{"compound": "Pd5CuGa6", "space_group": "Cmmm", "system": "(010) slab, film 19.5 angstroms in thickness", "method": "r²SCAN", "density of states within about 0.2 eV of the Fermi energy [states/eV per atom]": 0.309}
{"compound": "ScTaO4", "space_group": "Pnc2", "system": "small electron polaron", "method": "r²SCAN", "E_trap [eV]": 0.30, "energy level below the conduction band minimum [eV]": 1.07, "distortion energy E_dist [eV]": 0.77, "hopping barrier [eV]": 0.08}